KZnUN3 in P2_1/m, monoclinic was studied in r2SCAN + spin-orbit coupling, where its energy separation of the spin-split valence bands equals 0.00 meV, its valence-band spin-splitting strength αv equals 0.00 eV Å, its CB spin splitting equals 0.00 meV and its conduction-band spin-splitting coefficient α equals 0.00 eV Å. C13H11ClN2OPt in P-1, triclinic was studied in r2SCAN + spin-orbit coupling, where its energy separation of the spin-split valence bands equals 0.00 meV, its valence-band spin-splitting strength αv equals 0.00 eV Å, its CB spin splitting equals 0.00 meV and its conduction-band spin-splitting coefficient α equals 0.00 eV Å. Within r2SCAN + spin-orbit coupling, LiInBr4 in P-42c, tetragonal is found to have an energy separation of the spin-split valence bands of 0.00 meV and a CB spin splitting of 0.00 meV. Within r2SCAN + spin-orbit coupling, C8H13NO2 in P2_1, monoclinic is found to have an energy separation of the spin-split valence bands of 0.00 meV and a CB spin splitting of 0.00 meV.